Computed values

At the r2SCAN level, a (01-11) slab of trigonal Dy$_2$O$_2$(CN$_2$) (#164) (top layer O, then N, from the bulk band edges) (remark: 4f levels left out) shows a surface IP of 5.89 eV.
According to HSE06, YWO4Cl (C2/m) has a theoretical energy gap of 4.53 eV.